Calculated properties

Cu2GdLa3O8 [P4mm] by r2SCAN+U -> unit-cell volume (14 atoms) 195.7 Å³
Ga3Al2P3As2 [Imm2] by N12 -> cell volume 415.9 Å³, number of formula units Z 2
ZrSi2C3 [Imm2] by SevenNet-0 (machine-learned potential) -> cell volume (12 atoms) 146.0 Å³
AlRu [P-6m2] by PBEsol -> cell volume 27.44 Å³, number of atoms in the cell 2
Li2PtY3 [P-3m1] by vdW-DF -> unit-cell volume 139.3 Å³, number of atoms in the cell 6
Zn3Be3Se5Te [P3m1] by PBEsol -> cell volume V (12 atoms) 245.8 Å³, volume per atom 20.48 Å³
Ti2CS [P63/mmc] by r2SCAN+D4 -> unit-cell volume (Z = 2) 98.88 Å³
LiAg2PS4 [I-42m] by r2SCAN -> volume of the unit cell 340.3 Å³, number of formula units Z 2